First-principles data

compound & symmetry & method & heat capacity at constant pressure at 300 K by r2SCAN [J/(mol K)] & lab value \\
\hline
orthorhombic Hf3BN2 & No. 71 & r2SCAN, quasi-harmonic to first order, at constant pressure, with the electrons' part, if any & 119.4 & - \\
orthorhombic Zr2MgO5 & No. 63 & r2SCAN, quasi-harmonic to first order, at constant pressure, with the electrons' part, if any & 153.6 & - \\
double perovskite ScBa2SbO6 & - & r2SCAN, quasi-harmonic to first order, at constant pressure, with the electrons' part, if any & 205 & - \\
alpha-Fe2O3 & No. 167 & r2SCAN, quasi-harmonic to first order, at constant pressure, with the electrons' part, if any & 98.5 & heat capacity = 25 cal/(mol K) (hematite, 298 K) \\
orthorhombic Pd2As & No. 36 & r2SCAN, quasi-harmonic to first order, at constant pressure, with the electrons' part, if any & 73.2 & - \\
triclinic Ga3Si6P3N16 & No. 1 & r2SCAN, quasi-harmonic to first order, at constant pressure, with the electrons' part, if any & 392 & - \\
tetragonal Nb3Si2 & No. 127 & r2SCAN, quasi-harmonic to first order, at constant pressure, with the electrons' part, if any & 112.5 & - \\
orthorhombic Bi6Al2Ca5 & No. 55 & r2SCAN+rVV10, quasi-harmonic to first order, at constant pressure, with the electrons' part, if any & 320 & - \\
cubic Cr4GeS8 & No. 216 & r2SCAN, quasi-harmonic to first order, at constant pressure, with the electrons' part, if any & 287 & - \\
cubic Sc2CaO4 & No. 227 & r2SCAN, quasi-harmonic to first order, at constant pressure, with the electrons' part, if any & 137.9 & - \\
Hf3TiAl3 & P6mm & r2SCAN, quasi-harmonic to first order, at constant pressure, with the electrons' part, if any & 163.1 & - \\
B3 BeTe & - & r2SCAN+rVV10, quasi-harmonic to first order, at constant pressure, with the electrons' part, if any & 41.8 & - \\
pilsenite (Bi4Te3) & No. 166 & r2SCAN+rVV10, quasi-harmonic to first order, at constant pressure, with the electrons' part, if any & 175.0 & - \\
two-layer pseudowollastonite (CaSiO3) & C2/c & r2SCAN, quasi-harmonic to first order, at constant pressure, with the electrons' part, if any & 87.5 & heat capacity = 86.45 J/(mol K) (α, pseudowollastonite, 298 K) \\
monoclinic Gd6C3Cl5 & No. 12 & r2SCAN, quasi-harmonic to first order, at constant pressure, with the electrons' part, if any & 323 & - \\
cubic Mg13Dy3 & No. 221 & r2SCAN, quasi-harmonic to first order, at constant pressure, with the electrons' part, if any & 390 & - \\
monoclinic SnHf3O8 & No. 3 & r2SCAN, quasi-harmonic to first order, at constant pressure, with the electrons' part, if any & 229 & - \\
chalcopyrite SnZnP2 & - & r2SCAN, quasi-harmonic to first order, at constant pressure, with the electrons' part, if any & 90.0 & - \\
zinc-blende ZnS & F-43m & r2SCAN, quasi-harmonic to first order, at constant pressure, with the electrons' part, if any & 45.2 & heat capacity = 11 cal/(mol K) (sphalerite, 298 K) \\
ScCu2Al & Fm-3m & r2SCAN, quasi-harmonic to first order, at constant pressure, with the electrons' part, if any & 96.0 & - \\
monoclinic ThB4O8 & No. 15 & r2SCAN, quasi-harmonic to first order, at constant pressure, with the electrons' part, if any & 172 & - \\
monoclinic CrMn2O4 & No. 15 & r2SCAN, quasi-harmonic to first order, at constant pressure, with the electrons' part, if any & 133.7 & - \\
CaDyScSe4 & P2/m & r2SCAN, quasi-harmonic to first order, at constant pressure, with the electrons' part, if any & 168.7 & - \\
cubic Ta3HfC4 & No. 221 & r2SCAN, quasi-harmonic to first order, at constant pressure, with the electrons' part, if any & 152.8 & - \\
cubic CdNi & No. 227 & r2SCAN, quasi-harmonic to first order, at constant pressure, with the electrons' part, if any & 50.0 & - \\
cubic ZrY3O & No. 221 & r2SCAN, quasi-harmonic to first order, at constant pressure, with the electrons' part, if any & 122.5 & - \\
cubic Zn3Ag6Cu2Si2 & No. 215 & r2SCAN, quasi-harmonic to first order, at constant pressure, with the electrons' part, if any & 328 & - \\
B21O24N5 & P312 & r2SCAN, quasi-harmonic to first order, at constant pressure, with the electrons' part, if any & 590 & - \\
tetragonal Ta2Si & No. 140 & r2SCAN, quasi-harmonic to first order, at constant pressure, with the electrons' part, if any & 68.4 & - \\
orthorhombic VMn2O5 & No. 62 & r2SCAN, quasi-harmonic to first order, at constant pressure, with the electrons' part, if any & 154.4 & - \\
ReRuAlSi2 & I4mm & r2SCAN, quasi-harmonic to first order, at constant pressure, with the electrons' part, if any & 108.0 & - \\
Ga2GeS & I-42d & r2SCAN, quasi-harmonic to first order, at constant pressure, with the electrons' part, if any & 92.8 & - \\